Calculated properties

We ran r2SCAN on YCuBN (P4/nmm, #129) and found that its first-neighbor distance r(B–N) is 1.44 Å, its first-neighbor distance r(Cu–B) is 2.20 Å and its first-neighbor distance r(Y–N) is 2.34 Å.
We ran r2SCAN on La<sub>2</sub>Ni<sub>3</sub>Ga<sub>5</sub> (Ibam, #72) and found that its V<sub>zz</sub> at the La nucleus is -2.17 ×10²¹ V/m², its asymmetry parameter of the electric field gradient at La is 0.11, its abs(C<sub>Q</sub>) for La is 10.8 MHz and its highest La NQR frequency is 2.32 MHz.
We ran r2SCAN on KGdW2O8 (C2/c) (at 300 K) and found that its median heat-carrier speed in the most thermally conductive direction is 1.8 km s⁻¹ and its median heat-carrier lifetime in the most thermally conductive direction is 3.0 ps.
When ordered Sn<sub>0.5</sub>Ge<sub>0.5</sub>Se (P2<sub>1</sub>/m, #11) is calculated with r²SCAN+rVV10, the V<sub>zz</sub> at the Sn nucleus is -2.10 ×10²¹ V/m², the V<sub>zz</sub> at the Ge nucleus is -0.96 ×10²¹ V/m², the abs(C<sub>Q</sub>) for Ge is 4.54 MHz and the highest Ge NQR frequency is 0.753 MHz.
When In<sub>3</sub>Al<sub>2</sub>P<sub>3</sub>As<sub>2</sub> (Imm2, #44) (biaxial ε<sub>∥</sub> = -2%, (001) plane) is calculated with r²SCANh, the calculated band gap is 1.78 eV.
We ran r²SCAN+rVV10 on In<sub>3</sub>Se<sub>2</sub>S<sub>2</sub> (C2/m, #12) and found that its L* value is 52, its redness (a*) is -3, its colour coordinate b* is -12 and its C* is 12.
We ran r²SCAN+rVV10 on Ti<sub>2</sub>WO<sub>7</sub> (P2<sub>1</sub>/m, #11) and found that its formation enthalpy is -2.91 eV/atom.
We ran vdW-DF-C09 on ScGeO (1 0 0) (P4/nmm, #129) (thickness t = 9.2 Å) and found that its work function Φ is 3.48 eV.
When p-type carriers in CaZnPb (P6<sub>3</sub>mc, #186) is calculated with HSE06 with spin–orbit coupling, the Seebeck coefficient S at room temperature and doping concentration 1e+18 cm⁻³ is -22 uV/K, the Seebeck coefficient S at room temperature and doping concentration 1e+19 cm⁻³ is -22 uV/K, the Seebeck coefficient S at room temperature and doping concentration 1e+20 cm⁻³ is -19 uV/K and the Seebeck coefficient S at room temperature and doping concentration 1e+21 cm⁻³ is 11 uV/K.
We ran r2SCAN on ordered ZrAs<sub>0.5</sub>P<sub>0.5</sub> (P6<sub>3</sub>/mmc, #194) and found that its V<sub>zz</sub> at the Zr nucleus is -2.90 ×10²¹ V/m², its asymmetry parameter of the electric field gradient at Zr is 0.00, its abs(C<sub>Q</sub>) for Zr is 12.3 MHz, its highest Zr NQR frequency is 3.70 MHz, its V<sub>zz</sub> at the As nucleus is -0.86 ×10²¹ V/m² and its asymmetry parameter of the electric field gradient at As is 0.00.
When Sr<sub>2</sub>CaS<sub>3</sub> (P-3m1, #164) is calculated with r²SCAN+rVV10, the mean atomic volume is 25.7 Å3/atom.
We ran HSE06 on KInH<sub>2</sub> (Cmcm, #63) and found that its formation enthalpy is -0.17 eV/atom.